compound; space group; method; result
Br8Fe2Mg; C2/m; r2SCAN+U+rVV10; "electron mass (along c) 9.9 m_e; electron mass (along b) 10 m_e"
SeOCl2; P21/c; r2SCAN+rVV10; "electron mass (along c) 1.1 m_e; electron mass (along b) 1.4 m_e; electron mass (normal to the bc plane) 3.4 m_e"
C6H10N20O6; P-1; r2SCAN+rVV10; "electron mass (at 19° from the normal to the bc plane) 10 m_e; electron mass (at 5° from b) 25 m_e"
Br3IU; C2/m; r2SCAN+rVV10; "electron mass (along b) 3.1 m_e; electron mass (along a) 7.3 m_e"
CsHo3Te5; Pnma; r2SCAN+rVV10; "electron mass (along b) 0.21 m_e; electron mass (along c) 0.35 m_e; electron mass (along a) 9.2 m_e"
Ba3N6SrTc2; P-3m1; r²SCAN; "electron mass (in the ab plane) 2.3 m_e; electron mass (along c) 2.8 m_e"
Cd2ZrF8·6H2O; C2/c; r2SCAN+rVV10; "electron mass (at 3° from the normal to the ab plane) 0.56 m_e; electron mass (along b) 0.57 m_e; electron mass (at 3° from a) 0.58 m_e"
C11H10N2O; Cc; r2SCAN+rVV10; "electron mass (along c) 7.3 m_e; electron mass (along b) 16 m_e; electron mass (normal to the bc plane) 44 m_e"
BaMn8O16; P2/c; r2SCAN+U; "electron mass (normal to the ab plane) 2.4 m_e; electron mass (along b) 5.2 m_e"
Cr3NiO16P4; Pm; r2SCAN+U; "electron mass (along b) 2.8 m_e; electron mass (along [101]) 14 m_e"
KYTeS; R3m; r2SCAN+rVV10; "electron mass (in the ab plane) 0.49 m_e; electron mass (along c) 0.78 m_e"
beta-stannous pyrophosphate; P-1; r²SCAN; "electron mass (at 6° from [011]) 0.60 m_e; electron mass (at 21° from the normal to the bc plane) 1.0 m_e; electron mass (at 5° from [11−1]) 1.3 m_e"
S2SnSr; P2_1/c; r2SCAN+rVV10; "electron mass (along b) 0.15 m_e; electron mass (along a) 1.1 m_e; electron mass (normal to the ab plane) 1.9 m_e"
Ca(VO)2(PO4)2; Fdd2; r2SCAN+U; "electron mass (along a) 1.3 m_e; electron mass (along c) 3.4 m_e"
Rb2Er2HfTe6; C2/m; r2SCAN+rVV10; "electron mass (along b) 0.35 m_e; electron mass (at 7° from a) 0.57 m_e; electron mass (at 7° from the normal to the ab plane) 1.7 m_e"
Br10PdY6; P-1; r2SCAN+rVV10; "electron mass (at 19° from c) 0.43 m_e; electron mass (at 20° from the normal to the bc plane) 0.64 m_e; electron mass (at 14° from the normal to the ac plane) 1.6 m_e"
PtRb2SSe; Imm2; r2SCAN+rVV10; "electron mass (along a) 0.40 m_e; electron mass (along c) 0.74 m_e; electron mass (along b) 9.3 m_e"
BaBAsO5; P3121; r²SCAN; "electron mass (in the ab plane) 0.51 m_e; electron mass (along c) 0.65 m_e"
C6H4BO2Cl; C2/c; r2SCAN+rVV10; "electron mass (along b) 1.3 m_e; electron mass (at 21° from [101]) 1.6 m_e; electron mass (at 4° from [10−1]) 8.6 m_e"
C10H9O3N2Cl·H2O; P1; r2SCAN+rVV10; "electron mass (at 25° from a) 1.5 m_e; electron mass (at 19° from [1−11]) 2.8 m_e; electron mass (at 16° from b) 8.9 m_e"
CaCl8Fe2Na; P-1; r2SCAN+U+rVV10; "electron mass (along c) 6.3 m_e; electron mass (at 16° from the normal to the ac plane) 34 m_e"
Y2MgNiO6; R-3; r2SCAN+U; "electron mass (in the ab plane) 3.9 m_e; electron mass (along c) 1.9 m_e"
SrInF5; C2/c; r²SCAN; "electron mass (along c) 0.62 m_e; electron mass (normal to the bc plane) 0.65 m_e; electron mass (along b) 0.66 m_e"
Cl6CoRbSc; C2; r2SCAN+U+rVV10; "electron mass (along b) 13 m_e; electron mass (along a) 23 m_e"